RhAs₂ (rhodium diarsenide) (P2₁/c, #14)
functional: r²SCAN+SOC
remark: The undoped crystal's own electrons and holes change the coefficient by 10 μV/K or more up to 10¹⁹ per cm³ at 600 K and up to 10²⁰ at 900 K, and the second set's often at heavier doping and lower temperature too. Those values hang on the gap, and on giving electrons and holes the same relaxation time. r2SCAN usually makes a gap too narrow. HSE06 gives these bands a gap of 0.68 eV
carrier concentration n = p in the undoped material at 300 K: 8.1e+15 cm⁻³
carrier concentration n = p in the undoped material at 600 K: 2e+18 cm⁻³
carrier concentration n = p in the undoped material at 900 K: 1.9e+19 cm⁻³

In7 Te10 (R32, #155), at 4.5 gigapascals
functional: HSE06
calculated direct gap Eg,dir: 1.694 eV

Al1 Co5 Ga4 (P4/mmm, #123)
functional: r2SCAN
unscreened plasma frequency: 4.31 eV
Fermi velocity vF (rms): 5.18 ×10⁵ m/s
λ × ρ0: 14.4 ×10⁻¹⁶ Ω m²
minimum plasma frequency: 3.07 eV
maximum plasma frequency: 4.81 eV
ρλ product along the best axis: 11.3 ×10⁻¹⁶ Ω m²

C3 Hg1 N3 O3 Rb1 (Pnma, #62)
functional: r2SCAN
average net Bader charge per Rb atom: 0.91 e
average net Bader charge per Hg atom: 1.08 e
average net Bader charge per C atom: 2.03 e
average net Bader charge per O atom: -1.26 e
average net Bader charge per N atom: -1.43 e

Li2TlAsBr6 (R-3)
functional: PBEsol
Debye temperature from elastic constants: 152.4 K

Co1 Ir5 Ta2 (Amm2, #38)
functional: r2SCAN
remark: metallic, and in good metals electrons carry most of the heat
Pugh ratio (K/G): 1.82
longitudinal sound velocity: 5.29 km/s
transverse elastic wave velocity vt: 2.98 km/s
mean sound velocity vm: 3.31 km/s
T_Debye: 405 K
κL,min: 1.1 W/(m·K)

amorphous La₀.₁₈₁₈Hf₀.₁₈₁₈O₀.₆₃₆₄, substitutional Zr impurity at the Hf site, mean of the sampled sites, εF = ε_VBM, elemental reference states ω-Zr and hcp Hf
functional: r2SCAN
remark: the same calculation in HSE06 failed its lab check; a learned potential made the glass
E_f (q = +1): 0.10 eV
E_f (q = 0): 0.23 eV
E_f (q = -1): 4.22 eV

Ir2 Ni2 Rh1 (C2/m, #12)
functional: r2SCAN
occupation n_3d per Ni atom: 8.8
band center ε_3d − EF of occupied Ni states: -1.96 eV
occupation n_4d per Rh atom: 8.2
band center ε_4d − EF of occupied Rh states: -3.33 eV
occupation n_5d per Ir atom: 7.9
band center ε_5d − EF of occupied Ir states: -3.83 eV

Ni12 P7 Pr2 (P6̄, #174)
functional: r2SCAN
spectral width of the hyperbolic regime: 0.00 eV
mean imaginary dielectric constant ε₂ due to interband transitions at wavelengths of 800 to 2500 nm: 44

Ir1 V11 (Immm, #71)
functional: r2SCAN
worst-axis resistivity scaling figure of merit ρ0 × λ: 7.37 ×10⁻¹⁶ Ω m²

C2 O6 Sr1 Zn1 (R3̄, #148), p-type transport
functional: HSE06+SOC
S at carrier concentration 1e+18 cm⁻³ and T = 300 K: 748 uV/K
S at carrier concentration 1e+19 cm⁻³ and T = 300 K: 550 uV/K
S at carrier concentration 1e+20 cm⁻³ and T = 300 K: 353 uV/K
S at carrier concentration 1e+21 cm⁻³ and T = 300 K: 166 uV/K

Ge1 Os1 Sc1 (P6̄2m, #189), (101̄0) face, slab thickness = 12.0 Å
functional: mBEEF
remark: doubtful: it includes the strain energy of another functional's geometry
specific surface energy: 2.23 J m⁻²